{"compound": "Tl3La3SeS2Te3", "space_group": "No. 8", "method": "r²SCAN", "mean distance from Se to its 3 nearest neighbours [Å]": 3.024, "mean distance from S to its 3 nearest neighbours [Å]": 2.878}